Computed values

Within r2SCAN with hybrid band edges, a-Al₀.₆Mg₀.₄O₁.₃ on top of 4H-SiC (remark: a learned potential made the glass; this method failed a lab check: barrier for electrons) is found to have an electron barrier of 0.951 eV.
tetragonal HgCdTe₂(112) [zincblende (110)] contacted by tetragonal MnIr(112) was studied in r2SCAN+rVV10 with HSE06 band edges (remark: this method failed a lab check: a barrier's change between two metals on one substrate), where its electron barrier equals -0.411 eV and its hole barrier equals 0.844 eV.
rhombohedral BiFeO₃(112̄0) contacted by tetragonal TiAl₃(001) was studied in r2SCAN+rVV10 with HSE06 band edges (remark: this method failed a lab check: a barrier's change between two metals on one substrate), where its electron barrier equals 0.861 eV and its hole barrier equals 2.52 eV.
cubic GaSb(110) contacted by hexagonal Dy(0001) was studied in r2SCAN+rVV10 with HSE06 band edges (remark: this method failed a lab check: a barrier's change between two metals on one substrate; 4f levels left out), where its electron barrier equals 0.31 eV and its hole barrier equals 0.30 eV.
Within r2SCAN+rVV10 with HSE06 band edges, cubic InAs(110) contacted by cubic ZrB₁₂(110) (remark: this method failed a lab check: a barrier's change between two metals on one substrate) is found to have an electron barrier of -0.42 eV and a hole barrier of 0.71 eV.
cubic CdTe(110) contacted by hexagonal Zr(101̄0) was studied in r2SCAN+rVV10 with HSE06 band edges (remark: this method failed a lab check: a barrier's change between two metals on one substrate), where its electron barrier equals 0.00 eV and its hole barrier equals 1.29 eV.
Within HSE06 hybrid DFT, Se substituting for Si at the PtSi(110)/Si(111) interface (1.3×10¹⁴ per cm²) (remark: an idealized interface; the same calculation in r2SCAN failed its lab check) is found to have an electron barrier of 0.50 eV and a hole barrier of 0.65 eV.
Cmcm Pd3Te2(010) on I-42d ZnGeAs2(110) was studied in r2SCAN+rVV10 with HSE06 band edges (remark: this method failed a lab check: a barrier's change between two metals on one substrate), where its electron barrier equals 0.68 eV and its hole barrier equals 0.34 eV.